{"formula": "Ni6CuAgAl4", "sg": "I4/mmm, tetragonal", "xc": "BEEF-vdW", "unit-cell volume [Å³]": 300.5, "number of formula units Z": 2}
{"formula": "BaLaSi4N7", "sg": "P63mc, hexagonal", "xc": "r2SCAN", "unit-cell volume [Å³]": 334.1, "number of atoms in the cell": 26}
{"formula": "SnSiS4", "sg": "I-4, tetragonal", "xc": "r2SCAN", "unit-cell volume [Å³]": 306.2, "number of formula units Z": 2}
{"formula": "Hf2ZrPbO8", "sg": "P-42m, tetragonal", "xc": "mBEEF", "unit-cell volume (Z = 1) [Å³]": 135.9}
{"formula": "zinc-blende strontium oxide", "xc": "r2SCAN", "unit-cell volume (8 atoms) [Å³]": 174.2, "volume per atom [Å³]": 21.77}
{"formula": "cubic perovskite cesium calcium fluoride", "sg": "Pm-3m, cubic", "xc": "r2SCAN", "unit-cell volume (5 atoms) [Å³]": 92.70}
{"formula": "ordered Cd0.25Zn0.75Se0.75Te0.25", "sg": "R3m, rhombohedral", "xc": "PET-OMAD-S (machine-learned potential)", "unit-cell volume (hexagonal axes) [Å³]": 603.3, "number of atoms in the cell": 24}
{"formula": "TlHgRhI6", "sg": "P312", "xc": "PET-MAD-S 1.6 (machine-learned potential)", "unit-cell volume [Å³]": 360.7, "number of atoms in the cell": 9}